r²SCAN gives MgSc2HfO6 (R3) an elastic stiffness C11 of 315 GPa, an elastic stiffness C12 of 146 GPa, an elastic stiffness C13 of 104 GPa, an elastic stiffness C33 of 258 GPa, an elastic stiffness C44 of 84.7 GPa and an elastic stiffness C14 of 13.4 GPa.
r²SCAN predicts that Mg2RhGe2 (C2/m) has an elastic stiffness C11 of 145 GPa, an elastic stiffness C12 of 57.2 GPa, an elastic stiffness C13 of 82.3 GPa, an elastic stiffness C22 of 136 GPa, an elastic stiffness C23 of 68.3 GPa and an elastic stiffness C33 of 115 GPa.
r2SCAN+rVV10 gives C4H8Cl2CoO2 (C2/c) an elastic stiffness C46 of 5.8 GPa.
r²SCAN predicts that Li3BN2 (P42/mnm) has an elastic stiffness C11 of 164 GPa, an elastic stiffness C12 of 73.1 GPa, an elastic stiffness C13 of 37.9 GPa, an elastic stiffness C33 of 90.9 GPa, an elastic stiffness C44 of 45.6 GPa and an elastic stiffness C66 of 91.3 GPa.
r²SCAN predicts that Sr2IrGe (Amm2) has an elastic stiffness C44 of 28.1 GPa, an elastic stiffness C55 of 18.0 GPa and an elastic stiffness C66 of 16.7 GPa.
r2SCAN+rVV10 gives BaCaZnP2 (Cmc21) an elastic stiffness C11 of 120 GPa, an elastic stiffness C12 of 41.4 GPa, an elastic stiffness C13 of 27.8 GPa, an elastic stiffness C22 of 103 GPa, an elastic stiffness C23 of 35.7 GPa and an elastic stiffness C33 of 70.5 GPa.
r²SCAN predicts that Cr2Ni6Pt (C2/m) has an elastic stiffness C46 of 1.0 GPa.
r²SCAN predicts that Mg2VIr3 (Cmmm) has an elastic stiffness C11 of 354 GPa, an elastic stiffness C12 of 102 GPa, an elastic stiffness C13 of 128 GPa, an elastic stiffness C22 of 357 GPa, an elastic stiffness C23 of 130 GPa and an elastic stiffness C33 of 279 GPa.
r²SCAN predicts that Ag2Au4In3 (C2/m) has an elastic stiffness C11 of 160 GPa, an elastic stiffness C12 of 84.7 GPa, an elastic stiffness C13 of 80.4 GPa, an elastic stiffness C22 of 84.2 GPa, an elastic stiffness C23 of 86.3 GPa and an elastic stiffness C33 of 115 GPa.
r²SCAN predicts that Sc3CoNi2 (P4/mmm) has an elastic stiffness C11 of 190 GPa, an elastic stiffness C12 of 79.0 GPa, an elastic stiffness C13 of 66.9 GPa, an elastic stiffness C33 of 190 GPa, an elastic stiffness C44 of 53.8 GPa and an elastic stiffness C66 of 59.4 GPa.
r²SCAN gives PrPtSn (P-62m) an elastic stiffness C11 of 170 GPa, an elastic stiffness C12 of 63.0 GPa, an elastic stiffness C13 of 83.5 GPa, an elastic stiffness C33 of 164 GPa and an elastic stiffness C44 of 57.4 GPa.
r²SCAN predicts that V4Ru5Zn (P4/mmm) has an elastic stiffness C11 of 394 GPa, an elastic stiffness C12 of 181 GPa, an elastic stiffness C13 of 173 GPa, an elastic stiffness C33 of 360 GPa, an elastic stiffness C44 of 110 GPa and an elastic stiffness C66 of 124 GPa.
r²SCAN gives Ba8Cr3N8 (C2/m) an elastic stiffness C44 of 22.0 GPa, an elastic stiffness C55 of 22.1 GPa, an elastic stiffness C66 of 23.4 GPa, an elastic stiffness C15 of 4.7 GPa, an elastic stiffness C25 of -0.8 GPa and an elastic stiffness C35 of 4.1 GPa.
r²SCAN gives SrNi2Zn3 (Cmcm) an elastic stiffness C44 of 54.9 GPa, an elastic stiffness C55 of 33.5 GPa and an elastic stiffness C66 of 10.9 GPa.
r²SCAN gives La5NbN6 (C2/m) an elastic stiffness C46 of 0.4 GPa.
r²SCAN predicts that TaNbVMo (Imm2) has an elastic stiffness C44 of 93.4 GPa, an elastic stiffness C55 of 49.8 GPa and an elastic stiffness C66 of 25.0 GPa.
r2SCAN+rVV10 gives C12H8CdN2O3S2 (P-1) an elastic stiffness C44 of 17.1 GPa, an elastic stiffness C55 of 4.1 GPa, an elastic stiffness C66 of 5.9 GPa, an elastic stiffness C14 of 0.3 GPa, an elastic stiffness C15 of -2.3 GPa and an elastic stiffness C16 of 0.2 GPa.
r²SCAN gives La2SbS5 (Pbam) an elastic stiffness C11 of 108 GPa, an elastic stiffness C12 of 40.0 GPa, an elastic stiffness C13 of 63.2 GPa, an elastic stiffness C22 of 126 GPa, an elastic stiffness C23 of 55.1 GPa and an elastic stiffness C33 of 161 GPa.
r²SCAN predicts that Y3CoRh (P21/m) has an elastic stiffness C11 of 95.8 GPa, an elastic stiffness C12 of 62.9 GPa, an elastic stiffness C13 of 53.1 GPa, an elastic stiffness C22 of 112 GPa, an elastic stiffness C23 of 59.1 GPa and an elastic stiffness C33 of 71.0 GPa.
r²SCAN predicts that AgCu2GeF8 (P-1) has an elastic stiffness C24 of 11.5 GPa, an elastic stiffness C25 of 0.8 GPa, an elastic stiffness C26 of -3.3 GPa, an elastic stiffness C34 of 10.6 GPa, an elastic stiffness C35 of -4.7 GPa and an elastic stiffness C36 of -5.1 GPa.
r2SCAN+rVV10 predicts that C10H20CaN2O8S2 (P-1) has an elastic stiffness C24 of -15.9 GPa, an elastic stiffness C25 of -4.3 GPa, an elastic stiffness C26 of -5.4 GPa, an elastic stiffness C34 of -17.3 GPa, an elastic stiffness C35 of -19.3 GPa and an elastic stiffness C36 of 4.6 GPa.
r²SCAN predicts that GdWN3 (P21/m) has an elastic stiffness C11 of 181 GPa, an elastic stiffness C12 of 97.7 GPa, an elastic stiffness C13 of 91.6 GPa, an elastic stiffness C22 of 264 GPa, an elastic stiffness C23 of 118 GPa and an elastic stiffness C33 of 178 GPa.
r²SCAN gives BaIrGa3 (Imma) an elastic stiffness C44 of 27.1 GPa, an elastic stiffness C55 of 95.1 GPa and an elastic stiffness C66 of 38.7 GPa.
r²SCAN gives L12 ScIr3 an elastic stiffness C11 of 358 GPa, an elastic stiffness C12 of 219 GPa and an elastic stiffness C44 of 179 GPa.